Calculated properties

LiAc2NbO6 (P21/c) by r²SCAN -> hole mass (along b) 4.2 m_e, hole mass (at 15° from c) 4.3 m_e, hole mass (at 15° from the normal to the bc plane) 5.6 m_e
KPuS2 (R-3m) by r²SCAN+rVV10 -> hole mass (in the ab plane) 0.47 m_e, hole mass (along c) 5.6 m_e
K3YNp2S6 (C2/m) by r²SCAN+rVV10 -> hole mass (along a) 0.93 m_e, hole mass (along b) 0.96 m_e, hole mass (normal to the ab plane) 13 m_e
Pr2MoB2O9 (P-1) by r²SCAN -> hole mass (at 12° from the normal to the ac plane) 3.0 m_e, hole mass (along a) 12 m_e
thorium oxysulfide (ThOS) (P4/nmm) by r²SCAN -> hole mass (in the ab plane) 0.80 m_e, hole mass (along c) 0.98 m_e
Cu3GaAl2Se6 (C2) by r²SCAN -> hole mass (along b) 0.65 m_e, hole mass (along a) 1.0 m_e, hole mass (normal to the ab plane) 1.1 m_e
Sr2ZnMoO6 (P21/c) by r²SCAN -> hole mass (along b) 0.98 m_e, hole mass (at 2° from a) 1.1 m_e, hole mass (at 2° from the normal to the ab plane) 1.3 m_e
C16H24CdN8O8 (P-1) by r²SCAN+rVV10 -> hole mass (at 9° from [1−10]) 2.5 m_e, hole mass (at 10° from [110]) 7.2 m_e
CoSO4 (Pmn21) by r²SCAN+U -> hole mass (along a) 3.3 m_e, hole mass (along c) 3.8 m_e, hole mass (along b) 8.7 m_e
Sr2ZnAs2 (Ibam) by r²SCAN+rVV10 -> hole mass (along b) 0.37 m_e, hole mass (along c) 0.88 m_e, hole mass (along a) 1.1 m_e
RbNa2I3 (Immm) by r²SCAN+rVV10 -> hole mass (along a) 0.56 m_e, hole mass (along b) 5.2 m_e
Gd3ReO7 (Cmcm) by r²SCAN -> hole mass (along c) 1.3 m_e, hole mass (along a) 9.4 m_e, hole mass (along b) 14 m_e